Computed values

With HSE06 hybrid DFT, we obtain for Zr in place of Ti at the interface of C49-TiSi2(010) on Si(001) (1.69×10¹⁴ per cm²) (remark: an idealized interface; the same calculation in r2SCAN failed its lab check) a Schottky barrier height change for electrons relative to the clean interface of 0.01 eV.